Ni4As3SeS4 (R3, No. 146) by r2SCAN meta-GGA (remark: metallic, and in good metals electrons carry most of the heat) -> bulk over shear modulus 1.63, longitudinal sound speed 5.55 km/s, transverse sound speed 3.22 km/s, mean sound speed 3.58 km/s, Debye temperature 426 K, minimum lattice thermal conductivity 1.1 W/(m K)
Sc6In2C (Fm-3m) by r2SCAN meta-GGA (remark: metallic, and in good metals electrons carry most of the heat) -> bulk over shear modulus 1.44, longitudinal sound speed 5.70 km/s, transverse sound speed 3.42 km/s, mean sound speed 3.79 km/s, Debye temperature 410 K, minimum lattice thermal conductivity 0.92 W/(m K)